Calculated properties

| Compound | Symmetry | Functional | Result |
|---|---|---|---|
| Pd$_{4}$TaV$_{3}$ | Pmm2 | PET-OMAD-S (machine-learned potential) | volume of the unit cell 115.6 Å³; number of formula units Z 1 |
| Mo$_{3}$O$_{8}$Sr$_{2}$ | R3m | HSE06 | conventional cell volume (hexagonal axes) 514.4 Å³; number of atoms in the cell 39 |